Calculated properties

PET-MAD-S 1.6 (machine-learned potential) gives Y2CF2 (P-3m1, #164) a unit cell volume (Z = 1) of 74.10 Å³ and a volume per atom of 14.82 Å³.